Sc$_5$S$_2$ (C2/c, monoclinic) / GGA-PBEsol / conventional cell volume 544.0 Å³ / number of atoms in the cell 28 / volume per atom 19.43 Å³
Ti$_3$MoRu$_2$ (P4/mmm, tetragonal) / PET-OMat-S (machine-learned potential) / conventional cell volume 90.09 Å³ / number of atoms in the cell 6
Nb6MoRu (I4/mmm) / PET-OMAD-S (machine-learned potential) / cell volume (16 atoms) 266.8 Å³ / volume per atom 16.67 Å³
SrCu$_2$AlSi (Imm2, orthorhombic) / r²SCAN / unit cell volume (Z = 2) 182.2 Å³ / volume per atom 18.22 Å³
Ba$_4$Ge$_3$O$_{10}$ (I4/mmm, tetragonal) / rigid-ion Morse (force field) / cell volume V 444.9 Å³ / number of formula units Z 2
Zr$_2$CN (P4/mmm, tetragonal) / GGA-PBEsol / unit cell volume (Z = 1) 49.02 Å³
Ni$_3$AuZn (C2/c, monoclinic) / r²SCAN / unit cell volume (20 atoms) 246.5 Å³ / volume per atom 12.32 Å³
zinc-blende indium monoantimonide (F$\bar{4}$3m, cubic) / r²SCAN+rVV10 / cell volume (Z = 4) 277.4 Å³ / volume per atom 34.67 Å³
PtNiAl3 (P3m1) / r²SCAN / unit cell volume 73.86 Å³ / number of formula units Z 1
Ba2HfO4 (I4/mmm) / r²SCAN / unit cell volume (14 atoms) 234.1 Å³
MoAu$_3$ (Pmmn, orthorhombic) / PET-OMat-S (machine-learned potential) / conventional cell volume 138.4 Å³ / number of formula units Z 2 / volume per atom 17.30 Å³
monoclinic barium iridium trioxide (C2/m, monoclinic) / r²SCAN / cell volume V (Z = 12) 841.8 Å³
ScNi4Zn (F-43m) / GGA-PBEsol / unit-cell volume (Z = 4) 295.5 Å³
Y3Cu2 (Cmmm) / r²SCAN+SOC / volume of the conventional unit cell (Z = 2) 241.7 Å³
MnPtAg (I4mm, tetragonal) / GGA-PBEsol / unit cell volume (6 atoms) 91.41 Å³
C$_{13}$H$_6$Se$_{12}$ (P$\bar{1}$, triclinic) / rVV10 / unit cell volume 1056 Å³ / number of formula units Z 2
Ba$_2$PdSi$_3$ (Pmm2, orthorhombic) / r²SCAN+rVV10 / volume of the conventional unit cell (Z = 1) 152.6 Å³
Bi$_3$AsS$_2$Se$_4$ (Cm, monoclinic) / BEEF-vdW / cell volume V (Z = 2) 596.8 Å³
BaPdAgIn$_2$ (I4mm, tetragonal) / GGA-PBEsol / unit cell volume 249.0 Å³ / number of atoms in the cell 10 / volume per atom 24.90 Å³
NaY$_2$PS$_2$ (P$\bar{3}$m1, trigonal) / r²SCAN / cell volume V 136.6 Å³ / number of atoms in the cell 6
CsRbN3I (P4212) / HSE / cell volume (12 atoms) 354.2 Å³
ScZn (Pm$\bar{3}$m, cubic) / r²SCAN / unit cell volume 1000 Å³ / number of formula units Z 27 / volume per atom 18.52 Å³
PtPdNi$_2$Si$_4$ (Pm, monoclinic) / SevenNet-l3i5 (machine-learned potential) / unit cell volume (8 atoms) 109.1 Å³
tungsten mononitride (WN) (I4/mmm, tetragonal) / PET-OMAD-S (machine-learned potential) / cell volume 92.34 Å³ / number of formula units Z 4
La$_4$SeS$_3$O$_4$ (Cm, monoclinic) / SevenNet-l3i5 (machine-learned potential) / volume of the unit cell 479.7 Å³ / number of formula units Z 2
OsBi$_2$ (Pnnm, orthorhombic) / r²SCAN / unit cell volume 145.4 Å³ / number of atoms in the cell 6
Ca$_2$HgBr$_6$ (R$\bar{3}$, rhombohedral) / rev-vdW-DF2 / unit cell volume (hexagonal axes, Z = 3) 848.1 Å³
Zr$_2$Ni$_2$P$_3$ (C2/m, monoclinic) / r²SCAN / unit cell volume 421.7 Å³ / number of atoms in the cell 28 / volume per atom 15.06 Å³
RbMgGaF6 (Imma) / r²SCAN / conventional cell volume (Z = 4) 525.6 Å³
alpha-lithium aluminium oxide / HSE / cell volume (hexagonal axes) 95.64 Å³ / number of formula units Z 3
B2 RuGa (Pm$\bar{3}$m, cubic) / GGA-PBEsol / conventional cell volume (2 atoms) 26.74 Å³
Rh$_3$P$_3$I$_5$Cl (P31m, trigonal) / rVV10 / unit cell volume 308.4 Å³ / number of formula units Z 1 / volume per atom 25.70 Å³